Calculated properties

Formula	Symmetry	System	Method	Result
cubic Zn7Rh	Fm-3m, no. 225	-	DFT (r2SCAN)	shear elastic modulus 45.2 GPa; tensile modulus 121 GPa; transverse contraction ratio 0.34; crystal density 8.49 g/cm³; modulus of hydrostatic compression 124 GPa; Ranganathan–Ostoja-Starzewski anisotropy index 1.5
Sn5Ge2Si3	R3m	at 3 GPa	DFT (r2SCAN)	lowest zone-centre optic mode frequency (negative when imaginary) 29.12 cm⁻¹
tetragonal AuV7	I4/mmm, no. 139	-	DFT (r2SCAN)	small-sphere absorption in water over the 400–700 nm range 11 μm²/μm³; small-sphere absorption in water over the 700–1350 nm range 3.4 μm²/μm³
Ba3Mn2WO9	P-3m1	-	r2SCAN+U	bulk modulus 143 GPa